r2SCAN meta-GGA predicts that NaGeTaO5 (C2/c) has a mean Bader effective charge Q_B of Na of 0.90 e, a mean Bader effective charge Q_B of Ge of 2.51 e, a mean Bader effective charge Q_B of Ta of 3.10 e and a mean Bader effective charge Q_B of O of -1.30 e.

r2SCAN meta-GGA gives monoclinic Rh6Ir2Cu (C2/m) a mean Bader effective charge Q_B of Rh of 0.01 e, a mean Bader effective charge Q_B of Ir of -0.18 e and a mean Bader effective charge Q_B of Cu of 0.28 e.

r2SCAN+U+rVV10 predicts that monoclinic NaMn3Br8 (C2/m) has a mean Bader effective charge Q_B of Na of 0.86 e, a mean Bader effective charge Q_B of Mn of 1.38 e and a mean Bader effective charge Q_B of Br of -0.62 e.

r2SCAN+rVV10 gives triclinic C5H16N2O11S2U (P-1) a mean Bader effective charge Q_B of N of -1.10 e, a mean Bader effective charge Q_B of H of 0.25 e, a mean Bader effective charge Q_B of U of 3.13 e, a mean Bader effective charge Q_B of C of 0.26 e, a mean Bader effective charge Q_B of O of -1.31 e and a mean Bader effective charge Q_B of S of 4.08 e.

r2SCAN meta-GGA predicts that orthorhombic Ta3WMn4 (Pmmm) has a mean Bader effective charge Q_B of Ta of 0.79 e, a mean Bader effective charge Q_B of W of -0.06 e and a mean Bader effective charge Q_B of Mn of -0.58 e.

r2SCAN+U predicts that monoclinic Li2SrNpF8 (C2) has a mean Bader effective charge Q_B of Li of 0.92 e, a mean Bader effective charge Q_B of Sr of 1.73 e, a mean Bader effective charge Q_B of Np of 2.87 e and a mean Bader effective charge Q_B of F of -0.80 e.

r2SCAN meta-GGA gives tetragonal Zr6AuIn (P4/mmm) a mean Bader effective charge Q_B of Zr of 0.64 e, a mean Bader effective charge Q_B of Au of -2.29 e and a mean Bader effective charge Q_B of In of -1.54 e.

r2SCAN meta-GGA predicts that Fr3Li2F5 (Fmm2) has a mean Bader effective charge Q_B of Fr of 0.91 e, a mean Bader effective charge Q_B of Li of 0.91 e and a mean Bader effective charge Q_B of F of -0.91 e.

r2SCAN meta-GGA predicts that rhombohedral CaPt6Ga12 (R-3m) has a mean Bader effective charge Q_B of Ca of 1.43 e, a mean Bader effective charge Q_B of Pt of -1.16 e and a mean Bader effective charge Q_B of Ga of 0.46 e.

r2SCAN meta-GGA predicts that tetragonal Mg3Rh4Si (I4/mmm) has a mean Bader effective charge Q_B of Mg of 1.59 e, a mean Bader effective charge Q_B of Rh of -1.32 e and a mean Bader effective charge Q_B of Si of 0.51 e.

r2SCAN meta-GGA predicts that trigonal ZnAl2 (P-3m1) has a mean Bader effective charge Q_B of Zn of -0.38 e and a mean Bader effective charge Q_B of Al of 0.19 e.

r2SCAN meta-GGA gives Y2Ni3IrP4 (P-4m2) a mean Bader effective charge Q_B of Y of 1.77 e, a mean Bader effective charge Q_B of Ni of -0.10 e, a mean Bader effective charge Q_B of Ir of -0.76 e and a mean Bader effective charge Q_B of P of -0.63 e.

r2SCAN meta-GGA gives triclinic K3RhO4 (P-1) a mean Bader effective charge Q_B of K of 0.84 e, a mean Bader effective charge Q_B of Rh of 1.65 e and a mean Bader effective charge Q_B of O of -1.04 e.

r2SCAN meta-GGA gives pseudo-hollandite TlCr5S8 a mean Bader effective charge Q_B of Tl of 0.71 e, a mean Bader effective charge Q_B of Cr of 1.40 e and a mean Bader effective charge Q_B of S of -0.96 e.

r2SCAN meta-GGA predicts that FeRu5Al6 (Immm) has a mean Bader effective charge Q_B of Fe of -0.11 e, a mean Bader effective charge Q_B of Ru of -2.36 e and a mean Bader effective charge Q_B of Al of 1.99 e.

r2SCAN+U predicts that orthorhombic CuNiPtO4 (Imma) has a mean Bader effective charge Q_B of Cu of 1.16 e, a mean Bader effective charge Q_B of Ni of 1.34 e, a mean Bader effective charge Q_B of Pt of 1.60 e and a mean Bader effective charge Q_B of O of -1.02 e.